Computed values

With WC, we obtain for TiTaO4 (Cmmm) a magnetic moment of 0.67 μB per formula unit.
With r2SCAN+U+rVV10, we obtain for Rb2MoI2Cl4 (I4/mmm) a magnetic moment per formula unit of 0.00 μB.
With r2SCAN+rVV10, we obtain for hexagonal KHgAs (No. 194) a total magnetic moment of 0.00 μB/formula unit.
With r2SCAN+rVV10, we obtain for monoclinic Pa<sub>2</sub>IBr<sub>8</sub> (No. 12) a total spin moment of 1.00 μB per formula unit.
Calculations on tetragonal HfW<sub>2</sub>N (No. 129) with r²SCAN yield a magnetic moment of 0.00 μB/formula unit.
Calculations on orthorhombic Mg<sub>2</sub>AlGe<sub>2</sub>P<sub>5</sub> (No. 20) with r²SCAN yield a net moment per formula unit of 0.00 μB.
With OFR2, we obtain for tetragonal MoCo<sub>2</sub>Pt (No. 119) a net magnetic moment per formula unit of 2.27 μB.
With optPBE-vdW, we obtain for hexagonal HfVSi (No. 189) a total magnetic moment of 0.48 μB per formula unit.
Calculations on La3AgIn2Se8 (I-42d) with r²SCAN yield a net magnetic moment of 0.00 μB/formula unit.
With r²SCAN, we obtain for hexagonal YPd<sub>2</sub>Be<sub>3</sub> (No. 191) a net magnetic moment of 0.37 μB per formula unit.
Calculations on KSb5Ti2V (Cmmm, No. 65) with r2SCAN+rVV10 yield a net magnetic moment of 0.00 μB/formula unit.
Calculations on monoclinic Fr<sub>4</sub>SnTe<sub>2</sub>Se (No. 8) with r2SCAN+rVV10 yield a magnetic moment of 0.00 μB/formula unit.
Calculations on orthorhombic LiAg<sub>2</sub>Te (No. 63) with r2SCAN+rVV10 yield a net moment of 0.00 μB per formula unit.
With r²SCAN, we obtain for Sr2UN3Br (P21/c) a net moment of 0.00 μB/formula unit.
Calculations on ZnCu3O4 (Pmm2) with PBEsol+SOC yield a net magnetic moment of 0.00 μB/formula unit.
Calculations on trigonal Fe<sub>2</sub>O (No. 164) with r2SCAN+rVV10 (remark: another spin order may be lower) yield a net moment of 6.80 μB/formula unit.
With r²SCAN, we obtain for tetragonal LaVMnP<sub>2</sub> (No. 119) (remark: doubtful; another spin order may be lower) a net magnetic moment of 1.22 μB per formula unit.
Calculations on LiSr2GaAs2F2 (P-4m2) with r²SCAN yield a magnetic moment per formula unit of 0.00 μB.
With rev-vdW-DF2, we obtain for tetragonal LiFeAs (No. 129) a total spin moment of 0.28 μB/formula unit.
With MVS, we obtain for trigonal Co<sub>7</sub>PtNi<sub>2</sub> (No. 156) (remark: another spin order may be lower) a magnetic moment per formula unit of 14.83 μB.
With r²SCAN, we obtain for tetragonal Sc<sub>2</sub>HfP<sub>2</sub> (No. 127) a total spin moment of 0.00 μB per formula unit.
With HSE06, we obtain for orthorhombic Mn<sub>2</sub>Pt<sub>6</sub>Ni (No. 69) (remark: not the ground state) a magnetic moment of 10.80 μB per formula unit.
With HSE06, we obtain for hexagonal CeBr<sub>3</sub> (No. 176) a net moment of 1.0 μB per formula unit.
Calculations on triclinic Ni<sub>2</sub>(OH)<sub>4</sub>·H<sub>2</sub>O (No. 1) with r2SCAN+rVV10 yield a net magnetic moment of 0.00 μB per formula unit.
With r2SCANh, we obtain for X2-Sc2SiO5 (C2/c) a total magnetic moment per formula unit of 0.00 μB.
With MS1, we obtain for Y3VO6 (R3) (remark: another spin order may be lower) a net moment of 2.0 μB per formula unit.
Calculations on tetragonal Pt<sub>2</sub>Co (No. 139) with r²SCAN yield a net moment per formula unit of 2.80 μB.
With r2SCAN+rVV10, we obtain for cubic AlAs<sub>7</sub> (No. 198) a total spin moment per formula unit of 0.00 μB.
Calculations on monoclinic BaNi<sub>2</sub>TiO<sub>6</sub> (No. 8) with r2SCAN+U yield a total spin moment of 0.5 μB per formula unit.
With r²SCAN, we obtain for triclinic Fe<sub>4</sub>Al<sub>3</sub> (No. 1) (remark: the magnetic order is undecided) a net magnetic moment per formula unit of 0.00 μB.
With r2SCAN+rVV10, we obtain for hexagonal CsYO<sub>2</sub> (No. 194) a total magnetic moment per formula unit of 0.00 μB.
Calculations on orthorhombic Al<sub>2</sub>S<sub>3</sub> (No. 62) with r²SCAN yield a total spin moment of 0.00 μB per formula unit.